MgAg₅Zn₂Ga in Cmc2₁
functional: r²SCAN
ρλ product along the least favorable axis: 15.1 ×10⁻¹⁶ Ω m²

Sc₃NiAl₃Ge₂ in P6̄2m
functional: r²SCAN
ρλ product along the least favorable axis: 31.1 ×10⁻¹⁶ Ω m²

Rb2Au3Tl in Pmma
functional: r²SCAN
ρλ product along the least favorable axis: 136 ×10⁻¹⁶ Ω m²

Ca₅Sn₃O in I4/mcm
functional: r²SCAN
ρλ product along the least favorable axis: 57.6 ×10⁻¹⁶ Ω m²
current spin polarization: -15 %

TaFeNiRh in Pmmm
functional: r²SCAN
ρλ product along the least favorable axis: 19.5 ×10⁻¹⁶ Ω m²
current spin polarization: -52 %

Ge₅Se₆ in C2/m
functional: r²SCAN
ρλ product along the least favorable axis: 31.7 ×10⁻¹⁶ Ω m²

CePtAl in Pnma
functional: r²SCAN
ρλ product along the least favorable axis: 30.2 ×10⁻¹⁶ Ω m²
current spin polarization: -17 %

Sc₄MgZnAl₂ in R3̄m
functional: r²SCAN
ρλ product along the least favorable axis: 20.5 ×10⁻¹⁶ Ω m²

Sc₄MgAg₃ in Pmmm
functional: r²SCAN
ρλ product along the least favorable axis: 16.0 ×10⁻¹⁶ Ω m²

In₄Sn₄Bi in I4/mmm
functional: r²SCAN
ρλ product along the least favorable axis: 10.7 ×10⁻¹⁶ Ω m²

ErCuSn in P6₃/mmc
functional: r²SCAN
ρλ product along the least favorable axis: 40.5 ×10⁻¹⁶ Ω m²

EuGaAl3 in I4mm
functional: r²SCAN
ρλ product along the least favorable axis: 31.7 ×10⁻¹⁶ Ω m²
current spin polarization: -16 %

Nb₅VRu₂ in I4/mmm
functional: r²SCAN
ρλ product along the least favorable axis: 12.0 ×10⁻¹⁶ Ω m²

La6Ru2Ga in C2/m
functional: r²SCAN
ρλ product along the least favorable axis: 21.0 ×10⁻¹⁶ Ω m²

BiPt4Te8 in R-3m
functional: r2SCAN+rVV10
ρλ product along the least favorable axis: 37.7 ×10⁻¹⁶ Ω m²

EuOsIrSi₂ in I4̄m2
functional: r²SCAN
ρλ product along the least favorable axis: 18.4 ×10⁻¹⁶ Ω m²
current spin polarization: -18 %

Zr₂ZnN in Cmcm
functional: r²SCAN
ρλ product along the least favorable axis: 36.9 ×10⁻¹⁶ Ω m²

RbCuScSe₃ in Cmcm
functional: r2SCAN+rVV10
ρλ product along the least favorable axis: 202 ×10⁻¹⁶ Ω m²

TaCrGaC in P-3m1
functional: r²SCAN
ρλ product along the least favorable axis: 140 ×10⁻¹⁶ Ω m²

La₂Pt₃P in Fmmm
functional: r²SCAN
ρλ product along the least favorable axis: 47.7 ×10⁻¹⁶ Ω m²

V₂Ni₃Pd in Pmm2
functional: r²SCAN
ρλ product along the least favorable axis: 29.4 ×10⁻¹⁶ Ω m²
current spin polarization: 2 %

Hf₅Rh₆Au in Immm
functional: r²SCAN
ρλ product along the least favorable axis: 25.4 ×10⁻¹⁶ Ω m²

BaSc₄Al₅ in P4/mmm
functional: r²SCAN
ρλ product along the least favorable axis: 63.2 ×10⁻¹⁶ Ω m²

Zr₃Pd₄Bi₄ in Pm
functional: r²SCAN
ρλ product along the least favorable axis: 107 ×10⁻¹⁶ Ω m²

LaPt₂Ge₂ in P2₁/m
functional: r²SCAN
ρλ product along the least favorable axis: 53.3 ×10⁻¹⁶ Ω m²

Zr₂As₅ in Cmcm
functional: r2SCAN+rVV10
ρλ product along the least favorable axis: 147 ×10⁻¹⁶ Ω m²

Hf4TaZn3 in P4/mmm
functional: r²SCAN
ρλ product along the least favorable axis: 93.1 ×10⁻¹⁶ Ω m²

Sr₂Pd₃Al₄Si in P4̄m2
functional: r²SCAN
ρλ product along the least favorable axis: 65.3 ×10⁻¹⁶ Ω m²

Ba₅Sr in Cmmm
functional: r²SCAN
ρλ product along the least favorable axis: 89.7 ×10⁻¹⁶ Ω m²
current spin polarization: -1 %

Ba2SnBiSb in Pmmn
functional: r2SCAN+rVV10
ρλ product along the least favorable axis: 79.7 ×10⁻¹⁶ Ω m²

NbCrCo in Imma
functional: r²SCAN
ρλ product along the least favorable axis: 12.4 ×10⁻¹⁶ Ω m²

La₂CoAgC in P4/mmm
functional: r²SCAN
ρλ product along the least favorable axis: 28.7 ×10⁻¹⁶ Ω m²